First-principles data

compound, symmetry, system, functional, remark, result, experiment
Na2BaSnTe4, "I-42m, No. 121", -, HSE06, -, calculated direct band gap 1.64 eV, -
Cs2KAm2Si4O14, "Cmmm, No. 65", -, r²SCAN, -, Vzz(Cs) -4.81 ×10²¹ V/m²; EFG asymmetry (Cs) 0.14; magnitude of the Cs quadrupole coupling constant 0.399 MHz; frequency of the uppermost Cs NQR line 0.085 MHz; Vzz(K) 1.08 ×10²¹ V/m²; EFG asymmetry (K) 0.85, -
Cd6S3Se2Te, "P31m, No. 157", -, r²SCAN, -, formation energy per atom -0.7 eV/atom, -
β-gallium oxide, "C2/m, No. 12", interstitial copper atom, r2SCAN with HSE06 band edges, -, N_unpaired (q = +3) 2; N_unpaired (q = +2) 1; N_unpaired (q = +1) 0.00, -
MgRh2Sb, Fm-3m, (331) surface, r²SCAN, -, WF 4.0 eV, -
NiPdGe, "P4/nmm, No. 129", -, r²SCAN, -, ε2^inter(0.5 eV) 43; ε2^inter(0.75 eV) 41; ε2^inter(1 eV) 31; ε2^inter(1.25 eV) 32; ε2^inter(1.5 eV) 34; ε2^inter(2 eV) 18, -
NaBa4Ru3O12, P63mc, -, r²SCAN, -, Vzz(Na) -0.28 ×10²¹ V/m²; EFG asymmetry (Na) 0.00; magnitude of the Na quadrupole coupling constant 0.693 MHz; frequency of the uppermost Na NQR line 0.347 MHz, -
Na2ThF6(01-11) surface, "P321, No. 150", half a plane of F termination above F and F, r²SCAN, -, calculated surface band gap 6.71 eV, -
tetragonal HfO2(001) with a cubic Ge(100) overlayer, -, -, r2SCAN+rVV10 with HSE06 band edges, -, valence band step from HfO2 to Ge 4.70 eV; conduction band step from HfO2 to Ge -0.936 eV, "the interface of Ge with HfO2: valence band offset 3 eV (Ge's edge is the higher, film, oxide grown by MOCVD, internal photoemission), conduction band offset 2.2 eV (HfO2's edge is the higher, MBE film on nitridated Ge, internal photoemission)"
Cs2NaSbS4, "Fddd, No. 70", -, r2SCAN+rVV10, -, band center ε_3p − E_VBM of occupied S states -1.21 eV, -
molybdenum trioxide (MoO3), "P63, No. 173", -, r²SCAN, signs depend on the cell's orientation, Pockels coefficient r33 -22.8 pm/V; Pockels coefficient r51 -13.0 pm/V; Pockels coefficient r13 -10.7 pm/V; Pockels coefficient r41 -0.94 pm/V, -
TiTa2Cr6, I41/amd, -, r²SCAN, -, cell volume per atom 14 Å^3/atom, -
β-manganese dioxide(1 0 0) surface, -, O termination above Mn, r2SCAN+U, -, energy of occupied surface states above the valence band maximum 0.19 eV; azimuthally averaged tensile surface stress 1.6 N/m, -
Sr3SnTe4, "R3m, No. 160", -, r2SCAN+rVV10, -, net spin moment 0.0 μB/atom, -
Sb2STe2, "Pm, No. 6", "sheet, 1 layer", HSE06+D3, -, energy of cleavage 0.2 J m⁻², -
MgCuP, "P63/mmc, No. 194", "gold-on-magnesium substitution, 1 in 24", OFR2, -, density of states within about 0.4 eV of the Fermi energy 0.104 states/eV per atom, -
strontium gallate (SrGa2O4), "P21/c, No. 14", gallium self-interstitial, r2SCAN with HSE06 band edges, further charges may be stable, PL band width W(300 K) for hole capture by the +1 state 0.71 eV, -
CsPb2MnBr8, "P-1, No. 2", -, r2SCAN+U+rVV10, -, size of the spin moment per manganese atom with spin-orbit interaction included 4.15 Bohr magnetons; total ms (with SOC) 4.01 μB per formula unit, -
RbK3Cd2Sn2, "Pm, No. 6", 119Sn Mössbauer spectrum, r²SCAN, -, average Mössbauer isomer shift (IS) referenced to CaSnO3 or SnO2 2.07 mm/s, -
CsGdHgS3, "Cmcm, No. 63", -, r2SCAN+rVV10, -, minimum Hg–S interatomic distance 2.47 Å; minimum Gd–S interatomic distance 2.81 Å; minimum Cs–S interatomic distance 3.48 Å, -
C8H18N3OP, "P-1, No. 2", -, r2SCAN+rVV10, -, Pugh's ductility index (B/G) 1.91; vl 3.88 km s⁻¹; vt 2.15 km s⁻¹; average sound speed v_avg 2.40 km s⁻¹; ΘD 350 K; κ_min 1.1 W/(m K), -
La2Ir3ZnAl4, "P-4m2, No. 115", -, r²SCAN, -, La 5d orbital occupancy per atom 2.1; mean energy of the filled lanthanum 5d states measured from the Fermi level -2.76 eV; La 4f orbital occupancy per atom 0.2; mean energy of the filled lanthanum 4f states measured from the Fermi level -1.94 eV; Ir 5d orbital occupancy per atom 8.2; mean energy of the filled iridium 5d states measured from the Fermi level -2.76 eV, -
silver yttrium molybdate (YAgMo2O8), "C2/m, No. 12", holes, r2SCAN+SOC, -, thermopower at 600 K for a doping level of 1e+18 cm⁻³ 743 μV K⁻¹; thermopower at 600 K for a doping level of 1e+19 cm⁻³ 545 μV K⁻¹; thermopower at 600 K for a doping level of 1e+20 cm⁻³ 346 μV K⁻¹; thermopower at 600 K for a doping level of 1e+21 cm⁻³ 148 μV K⁻¹, -
trigonal manganese pyroantimonate, -, -, r2SCAN+U, -, hole effective mass in the ab plane 6.1 m_0; effective mass of holes in the c direction 3.1 m_0, -